- Na2HgTe2 (space group I4/mmm): PBEsol unit-cell volume 359.1 Å³, number of atoms in the cell 10
- Ag2TaNbTe5 (space group P-1): r2SCAN+rVV10 cell volume (Z = 8) 1893 Å³
- In6AlP5As2 (space group I4mm): r2SCAN unit cell volume (28 atoms) 592.9 Å³
- In4GaNAs4 (space group I-4m2): PET-OMAD-S (machine-learned potential) volume of the unit cell 482.4 Å³, number of atoms in the cell 20
- ZnSnO3 (zinc metastannate) (space group C2/m): PET-MAD-S 1.6 (machine-learned potential) unit cell volume (20 atoms) 244.0 Å³
- Ag2NiAl3 (space group P4/mmm): PBEsol unit cell volume (Z = 1) 86.82 Å³, volume per atom 14.47 Å³
- Ta4PBr (space group P4mm): vdW-DF-cx volume of the conventional unit cell 111.0 Å³, number of atoms in the cell 6
- Cs2MnSn3O9 (space group P6_3/mmc): PBE+U cell volume V (Z = 2) 474.9 Å³